At the r²SCAN+rVV10 level, FeB-type lanthanum monosilicide in Pnma shows a density of 5.41 g/cm³, an energy above competing phases of 5 meV/atom, a cohesive energy of 5.34 eV/atom and a states at Fermi level of 0.69 per eV per atom. Measurements on it find a density of 5.386 g/cm³ (orthorhombic, X-ray density).

According to r²SCAN+rVV10, glassy silicon calcium oxynitride (Si$_{0.77}$Ca$_{0.23}$O$_{0.294}$N$_{0.984}$) (remark: a learned potential made the glass) has a density of 2.961 g/cm³, a Young's modulus of 159.792 GPa, a mean coordination of the cations of 4.488, a mean bond length of 1.966 Å and a formation energy of -1.618 eV/atom.

According to r²SCAN+rVV10, arsenic mononitride in Cm has an elastic constant (C44) of 1.6 GPa, an elastic constant (C55) of 2.7 GPa, an elastic constant (C66) of 30.1 GPa, an elastic constant (C15) of 0.3 GPa, an elastic constant (C25) of -0.5 GPa and an elastic constant (C35) of 0.2 GPa.

According to r²SCAN+rVV10 with HSE06 band edges, NbAs(103) on top of monoclinic Al$_2$O$_3$(100) (remark: this method failed a lab check: a barrier's change between two metals on one substrate) has an electron barrier of 3.52 eV and a hole barrier of 3.12 eV.

According to HSE06, AgAuCuS$_4$Sb in P222 has a volume of 30.0 Å³/atom.

At the PBEsol + SOC level, Al$_4$Ge$_2$IrY$_2$ in I4/mmm shows a phonon energy below which half of the resistivity at 77 K lies of 16 meV.

At the r²SCAN level, GeNaNd$_3$S$_7$ in P6$_3$ (calculated at 600 K) shows a lattice thermal conductivity of 1.2 W/(m K), an isotopically pure lattice thermal conductivity of 1.2 W/(m K), a lattice thermal conductivity in 100 nm grains of 0.97 W/(m K), a lattice thermal diffusivity of 0.66 mm²/s, an isochoric heat capacity of 1.81 MJ/(m³ K) and a heat capacity weighted anharmonic linewidth percent of frequency of 3.9.

At the HSE06 level, CsMnS$_4$Sr in P2$_1$/m shows a computed band gap of 1.21 eV.

According to r²SCAN shifted to the HSE06 gap, CsHoK$_2$O$_8$P$_2$ in P$\bar{3}$m1 (remark: 4f levels left out) has an onset of direct absorption at 1 per μm of 7.18 eV, a computed onset above band gap of 0.38 eV, an onset of direct absorption at 10 per μm of 7.78 eV, a direct absorption at 589 nm of 0.00 per μm and an efficiency of an ideal solar cell 0.5 μm thick by direct absorption of 0.0 %.

At the r²SCAN+rVV10 shifted to the HSE06 gap level, BeSb2 in C2/c shows a refractive index at long wavelengths of 3.73, an electronic permittivity of 13.9, a refractive index at 589 nm of 4.41, a birefringence at long wavelengths of 0.047, a birefringence at 589 nm of 0.124 and an onset of direct absorption at 1 per μm of 0.78 eV.

At the r²SCAN level, Ge$_2$K$_3$Nb$_3$O$_{13}$ in P$\bar{6}$2m shows a mean Bader basin volume (K) of 18.3 Å³, a mean Bader basin volume (Ge) of 7.6 Å³, a mean Bader basin volume (Nb) of 9.0 Å³ and a mean Bader basin volume (O) of 14.8 Å³.

According to PBEsol, Ag$_2$B$_2$SeTe$_3$ in C2 has a lowest optical phonon at the zone centre (negative if imaginary) of 32.34 cm⁻¹.

According to r²SCAN with HSE06 band edges, F vacancy in AuOF in R-3 (in equilibrium with the phases into which the crystal would decompose) has a formation energy with Fermi level at valence band top (charge +1) of -0.39 eV, a formation energy with Fermi level at valence band top (charge 0) of 1.05 eV and a formation energy with Fermi level at valence band top (charge -1) of 3.76 eV.

At the r²SCAN + SOC level, diyttrium trisulfide in Pnma (remark: The undoped crystal's own electrons and holes change the coefficient by 10 μV/K or more up to 10¹⁸ per cm³ at 900 K, and the second set's often at heavier doping and lower temperature too. Those values hang on the gap, and on giving electrons and holes the same relaxation time. r2SCAN usually makes a gap too narrow. HSE06 gives these bands a gap of 1.44 eV) shows a undoped conductivity over relaxation time (a, 600 K) of 0.00023 ×10¹⁸ per Ω m s, a undoped conductivity over relaxation time (a, 900 K) of 0.010 ×10¹⁸ per Ω m s, a undoped conductivity over relaxation time (b, 600 K) of 0.00028 ×10¹⁸ per Ω m s, a undoped conductivity over relaxation time (b, 900 K) of 0.014 ×10¹⁸ per Ω m s, a undoped conductivity over relaxation time (c, 600 K) of 0.00030 ×10¹⁸ per Ω m s and a undoped conductivity over relaxation time (c, 900 K) of 0.013 ×10¹⁸ per Ω m s.

At the LDA level, In$_4$N$_2$PSb in Pm shows a density of states within about 0.2 eV of the Fermi level of 0.158 states/eV per atom.

At the r²SCAN level, Pd2Ag2Al in I4/mmm shows a lowest optical phonon at the zone centre (negative if imaginary) of 80.43 cm⁻¹.